First-principles data

* Au8Ga2Sn (space group C2/m): DFT-r2SCAN energy above hull 34 meV/atom, cohesive energy 3.38 eV/atom, states at Fermi level 0.35 per eV per atom, unenhanced Sommerfeld coefficient 9.1 mJ/(mol K²), density 14.32 g/cm³, formation energy with spin-orbit coupling -0.074 eV/atom
* FeMn5Ti6 (space group Immm): DFT-r2SCAN energy above hull 6 meV/atom, cohesive energy 4.21 eV/atom, states at Fermi level 0.84 per eV per atom, unenhanced Sommerfeld coefficient 23.8 mJ/(mol K²), density 6.22 g/cm³
* WMoTe2S2 (space group P-6m2): r²SCAN+rVV10 energy above hull 90 meV/atom, cohesive energy 4.78 eV/atom, states at Fermi level 0.06 per eV per atom, unenhanced Sommerfeld coefficient 0.84 mJ/(mol K²), density 7.70 g/cm³, formation energy with spin-orbit coupling -0.504 eV/atom
* Cs4O5Pa (space group I4): r²SCAN+rVV10 energy above hull 38 meV/atom, cohesive energy 4.71 eV/atom, states at Fermi level 0.68 per eV per atom, unenhanced Sommerfeld coefficient 16.1 mJ/(mol K²), density 5.87 g/cm³, formation energy with spin-orbit coupling -2.333 eV/atom
* GaCr3S6 (space group P3m1): DFT-r2SCAN energy above hull 5 meV/atom, cohesive energy 4.09 eV/atom, states at Fermi level 0.06 per eV per atom, unenhanced Sommerfeld coefficient 1.5 mJ/(mol K²), density 3.76 g/cm³
* AlMg2Sn (space group P21/m): DFT-r2SCAN energy above hull 185 meV/atom, cohesive energy 2.58 eV/atom, states at Fermi level 0.23 per eV per atom, unenhanced Sommerfeld coefficient 2.16 mJ/(mol K²), density 3.47 g/cm³, formation energy with spin-orbit coupling -0.011 eV/atom
* CaLi2 (space group Fd-3m): DFT-r2SCAN energy above hull 0.0 meV/atom, cohesive energy 1.77 eV/atom, states at Fermi level 0.72 per eV per atom, unenhanced Sommerfeld coefficient 5.07 mJ/(mol K²), density 1.05 g/cm³
* Cu3Sc (space group R-3m): DFT-r2SCAN energy above hull 32 meV/atom, cohesive energy 4.12 eV/atom, states at Fermi level 0.67 per eV per atom, unenhanced Sommerfeld coefficient 6.32 mJ/(mol K²), density 6.91 g/cm³
* Ag2CaMgSb2 (space group Pm): DFT-r2SCAN energy above hull 76 meV/atom, cohesive energy 2.93 eV/atom, states at Fermi level 0.03 per eV per atom, unenhanced Sommerfeld coefficient 0.48 mJ/(mol K²), density 5.89 g/cm³, formation energy with spin-orbit coupling -0.498 eV/atom
* GeMn4Se8 (space group R-3m): DFT-r2SCAN energy above hull 57 meV/atom, cohesive energy 3.46 eV/atom, states at Fermi level 0.38 per eV per atom, unenhanced Sommerfeld coefficient 11.6 mJ/(mol K²), density 5.26 g/cm³
* TeZr3 (space group I-4): DFT-r2SCAN energy above hull 0.0 meV/atom, cohesive energy 5.41 eV/atom, states at Fermi level 0.70 per eV per atom, unenhanced Sommerfeld coefficient 6.64 mJ/(mol K²), density 7.25 g/cm³, formation energy with spin-orbit coupling -0.572 eV/atom
* I3NiSc3 (space group P21/m): r²SCAN+rVV10 energy above hull 21 meV/atom, cohesive energy 4.12 eV/atom, states at Fermi level 0.35 per eV per atom, unenhanced Sommerfeld coefficient 5.81 mJ/(mol K²), density 4.92 g/cm³, formation energy with spin-orbit coupling -0.979 eV/atom
* La2MnIn8 (space group P4/mmm): DFT-r2SCAN energy above hull 0.0 meV/atom, cohesive energy 3.20 eV/atom, states at Fermi level 0.37 per eV per atom, unenhanced Sommerfeld coefficient 9.6 mJ/(mol K²), density 7.28 g/cm³
* AgBr8Mn2Tl (space group P-3): r²SCAN+U+rVV10 energy above hull 122 meV/atom, states at Fermi level 0.17 per eV per atom, unenhanced Sommerfeld coefficient 4.7 mJ/(mol K²), density 4.98 g/cm³, formation energy with spin-orbit coupling -0.757 eV/atom
* Al3Cu2Hf2 (space group Cmcm): DFT-r2SCAN energy above hull 111 meV/atom, cohesive energy 4.82 eV/atom, states at Fermi level 0.43 per eV per atom, unenhanced Sommerfeld coefficient 7.00 mJ/(mol K²), density 8.31 g/cm³, formation energy with spin-orbit coupling -0.346 eV/atom
* AcAuGe (space group P63/mmc): DFT-r2SCAN energy above hull 0.0 meV/atom, cohesive energy 4.56 eV/atom, states at Fermi level 0.19 per eV per atom, unenhanced Sommerfeld coefficient 1.32 mJ/(mol K²), density 10.6 g/cm³, formation energy with spin-orbit coupling -0.967 eV/atom
* Ca5Pt3 (space group P63/mcm): DFT-r2SCAN energy above hull 21 meV/atom, cohesive energy 4.29 eV/atom, states at Fermi level 0.27 per eV per atom, unenhanced Sommerfeld coefficient 5.20 mJ/(mol K²), density 6.54 g/cm³, formation energy with spin-orbit coupling -0.809 eV/atom
* B2Fe5V3 (space group P4/mbm): DFT-r2SCAN energy above hull 249 meV/atom, cohesive energy 5.14 eV/atom, states at Fermi level 0.38 per eV per atom, unenhanced Sommerfeld coefficient 8.8 mJ/(mol K²), density 7.44 g/cm³
* AgInBi (space group F-43m): r²SCAN+rVV10 energy above hull 110 meV/atom, cohesive energy 2.72 eV/atom, states at Fermi level 0.47 per eV per atom, unenhanced Sommerfeld coefficient 3.33 mJ/(mol K²), density 9.06 g/cm³, formation energy with spin-orbit coupling 0.061 eV/atom
* Au3In2Li3 (space group R3m): DFT-r2SCAN energy above hull 11 meV/atom, cohesive energy 2.96 eV/atom, states at Fermi level 0.27 per eV per atom, unenhanced Sommerfeld coefficient 5.04 mJ/(mol K²), density 10.04 g/cm³, formation energy with spin-orbit coupling -0.492 eV/atom
* Pd4Au3Sb2 (space group C2/m): DFT-r2SCAN energy above hull 81 meV/atom, cohesive energy 3.75 eV/atom, states at Fermi level 0.29 per eV per atom, unenhanced Sommerfeld coefficient 6.21 mJ/(mol K²), density 13.36 g/cm³, formation energy with spin-orbit coupling -0.210 eV/atom
* NbPdSi (space group Pnma): DFT-r2SCAN energy above hull 0.0 meV/atom, cohesive energy 5.78 eV/atom, states at Fermi level 0.55 per eV per atom, unenhanced Sommerfeld coefficient 3.90 mJ/(mol K²), density 8.36 g/cm³
* Sr2Pt3Zn4In (space group P-4m2): DFT-r2SCAN energy above hull 50 meV/atom, cohesive energy 3.55 eV/atom, states at Fermi level 0.39 per eV per atom, unenhanced Sommerfeld coefficient 9.1 mJ/(mol K²), density 9.31 g/cm³, formation energy with spin-orbit coupling -0.632 eV/atom
* V2W3 (space group P-1): DFT-r2SCAN energy above hull 5 meV/atom, cohesive energy 6.74 eV/atom, states at Fermi level 0.56 per eV per atom, unenhanced Sommerfeld coefficient 6.65 mJ/(mol K²), density 14.64 g/cm³, formation energy with spin-orbit coupling -0.075 eV/atom